Sm2NiGa9Ge2 (P4/nmm) by r2SCAN => electrons per atom (filled shells, Sm 5d) 2.3, band centre from the Fermi level (filled shells, Sm 5d) -2.89 eV, electrons per atom (filled shells, Ni 3d) 8.9, band centre from the Fermi level (filled shells, Ni 3d) -2.35 eV, electrons per atom (filled shells, Ga 4s) 1.1, band centre from the Fermi level (filled shells, Ga 4s) -6.70 eV
HgSnBi2 (P4/mmm) by r2SCAN+rVV10 => nearest neighbours (Hg–Bi) 3.35 Å, nearest neighbours (Sn–Bi) 3.35 Å
CsAu (Cmcm) by r2SCAN => energy above hull 0.0 meV/atom, cohesive energy 2.42 eV/atom, density 6.83 g/cm³, formation energy with spin-orbit coupling -0.327 eV/atom; vs experiment: CsAu (CsCl type, Pm-3m): density 7.065 g/cm³
C6H18BGaO (P21/c), at 0.5 GPa by r2SCAN+D3(BJ)-ATM => mean electron mass 0.88 m_e
Sr2Zn3In5 (Ibam) by r2SCAN => resistivity times mean free path along worst axis 18.2 ×10⁻¹⁶ Ω m²
MnNi14Pt (Amm2) by r2SCAN => energy of formation -0.04 eV/atom
rock salt barium monoxide (Fm-3m), uniaxial strain ε = +1.6% along [001] by GLLB-SC => calculated smallest direct gap 4.533 eV; vs experiment: unstrained BaO (NaCl type, Fm-3m): smallest direct gap 3.98 eV (single crystal, 2 K, direct gap at X point)
K2NaUCl6 (Fm-3m) by HSE06 => calculated band gap 2.20 eV
LiSi2As3 (Cmc21) by r2SCANh (remark: without LO-TO splitting) => top optical phonon 415 cm-1
hexagonal Al5C3N(0001) with a hexagonal Zr(10-11) overlayer, coincidence cell 2 by r2SCAN+rVV10 => shortest distance across 2.40 Å, interface dipole 0.438 eV
BaAu4Si (Cmcm) by r2SCAN => states at the Fermi level 0.29 per eV per atom
SrCaInAl (F-43m) by r2SCAN => nearest neighbours (Ca–Al) 3.37 Å, nearest neighbours (Ca–In) 3.37 Å, nearest neighbours (Sr–In) 3.37 Å
Ti2Ga–F-terminated diamond(111) interface by r2SCAN => interface energy -3.68 J/m²
HfPdSn (P63mc) by r2SCAN => mean interband ε2 from 800 to 2500 nm 15
81.8In2O3·18.2SnO2 glass by r2SCAN+rVV10 (remark: a learned potential made the glass) => harmonic heat capacity (500 K) 0.414 J/(g K), harmonic heat capacity (600 K) 0.426 J/(g K)
Sr2PdPt2 (C2/c) by r2SCAN => states at the Fermi level per eV per atom of its element (Sr 4d) 0.26, states at the Fermi level per eV per atom of its element (Pd 4d) 0.25, states at the Fermi level per eV per atom of its element (Pt 5d) 0.24